First-principles data

r2SCAN+SOC run on Li3PS4 [Pmn21], electrons finished: maximum S²σ/τ at 300 K = 14 ×10¹⁰ W/(m K² s), maximum S²σ/τ at 600 K = 30 ×10¹⁰ W/(m K² s), maximum S²σ/τ at 900 K = 41 ×10¹⁰ W/(m K² s)
HSE06+SOC run on scandium carbodiimide [R-3c], p-type carriers finished: maximum S²σ/τ at 300 K = 39 ×10¹⁰ W/(m K² s), maximum S²σ/τ at 600 K = 47 ×10¹⁰ W/(m K² s), maximum S²σ/τ at 900 K = 46 ×10¹⁰ W/(m K² s)
r2SCAN+SOC run on ThP2O7 [Pa-3], electrons (remark: The electrons are so heavy that they may hop rather than move in bands, which the calculation assumes) finished: maximum S²σ/τ at 300 K = 0.19 ×10¹⁰ W/(m K² s)
HSE06+SOC run on Sr2WN3 [P-1], electrons as charge carriers finished: maximum S²σ/τ at 300 K = 7.0 ×10¹⁰ W/(m K² s), maximum S²σ/τ at 600 K = 19 ×10¹⁰ W/(m K² s), maximum S²σ/τ at 900 K = 30 ×10¹⁰ W/(m K² s)
r2SCAN+SOC run on ThRhSb [F-43m], electrons (remark: The undoped crystal's own electrons and holes change the coefficient by 10 μV/K or more up to 10¹⁹ per cm³ at 900 K, and the second set's often at heavier doping and lower temperature too. Those values hang on the gap, and on giving electrons and holes the same relaxation time. HSE06 gives these bands a gap of 1.15 eV) finished: maximum S²σ/τ at 300 K = 19 ×10¹⁰ W/(m K² s), maximum S²σ/τ at 600 K = 49 ×10¹⁰ W/(m K² s), maximum S²σ/τ at 900 K = 79 ×10¹⁰ W/(m K² s)
r2SCAN+SOC run on Au2TeS [Cm], electrons as charge carriers (remark: The undoped crystal's own electrons and holes change the coefficient by 10 μV/K or more up to 10²⁰ per cm³ at 300 K, up to 10²⁰ at 600 K and up to 10²⁰ at 900 K, and the second set's often at heavier doping and lower temperature too. Those values hang on the overlap, and on giving electrons and holes the same relaxation time. r2SCAN can close a real gap. HSE06 gives these bands no gap) finished: maximum S²σ/τ at 300 K = 4.2 ×10¹⁰ W/(m K² s), maximum S²σ/τ at 600 K = 14 ×10¹⁰ W/(m K² s), maximum S²σ/τ at 900 K = 29 ×10¹⁰ W/(m K² s)
r2SCAN+SOC run on GeSi2As3 [C2/m], p-type carriers (remark: The undoped crystal's own electrons and holes change the coefficient by 10 μV/K or more up to 10¹⁸ per cm³ at 900 K, and the second set's often at heavier doping and lower temperature too. Those values hang on the gap, and on giving electrons and holes the same relaxation time. r2SCAN usually makes a gap too narrow. HSE06 gives these bands a gap of 1.24 eV) finished: maximum S²σ/τ at 300 K = 9.9 ×10¹⁰ W/(m K² s), maximum S²σ/τ at 600 K = 17 ×10¹⁰ W/(m K² s), maximum S²σ/τ at 900 K = 24 ×10¹⁰ W/(m K² s)
r2SCAN+SOC run on Cu2BeSnSe4 [I-4], holes (remark: The undoped crystal's own electrons and holes change the coefficient by 10 μV/K or more up to 10¹⁸ per cm³ at 600 K and up to 10¹⁹ at 900 K, and the second set's often at heavier doping and lower temperature too. Those values, of which some even have their sign reversed, hang on the gap, and on giving electrons and holes the same relaxation time. r2SCAN usually makes a gap too narrow. HSE06 gives these bands a gap of 1.12 eV) finished: maximum S²σ/τ at 300 K = 15 ×10¹⁰ W/(m K² s), maximum S²σ/τ at 600 K = 44 ×10¹⁰ W/(m K² s), maximum S²σ/τ at 900 K = 66 ×10¹⁰ W/(m K² s)
r2SCAN+SOC run on NiSi3P4 [I-42m], p-type carriers (remark: The undoped crystal's own electrons and holes change the coefficient by 10 μV/K or more up to 10¹⁹ per cm³ at 600 K and up to 10²⁰ at 900 K, and the second set's often at heavier doping and lower temperature too. Those values hang on the gap, and on giving electrons and holes the same relaxation time. r2SCAN usually makes a gap too narrow. HSE06 gives these bands a gap of 0.90 eV) finished: maximum PF/τ at 300 K with a Seebeck coefficient of at least 100 μV/K in magnitude = 18 ×10¹⁰ W/(m K² s)
HSE06+SOC run on Ba4InSbO8 [Cmmm], electrons as charge carriers finished: maximum S²σ/τ at 300 K = 2.5 ×10¹⁰ W/(m K² s), maximum S²σ/τ at 600 K = 7.0 ×10¹⁰ W/(m K² s), maximum S²σ/τ at 900 K = 13 ×10¹⁰ W/(m K² s)
r2SCAN+SOC run on Mg2HgCdS4 [I-42m], p-type carriers finished: maximum S²σ/τ at 300 K = 15 ×10¹⁰ W/(m K² s), maximum S²σ/τ at 600 K = 45 ×10¹⁰ W/(m K² s), maximum S²σ/τ at 900 K = 66 ×10¹⁰ W/(m K² s)
r2SCAN+SOC run on InAlTeO6 [P-31c], p-type carriers (remark: The holes are so heavy that they may hop rather than move in bands, which the calculation assumes) finished: maximum S²σ/τ at 300 K = 22 ×10¹⁰ W/(m K² s), maximum S²σ/τ at 600 K = 30 ×10¹⁰ W/(m K² s), maximum S²σ/τ at 900 K = 33 ×10¹⁰ W/(m K² s)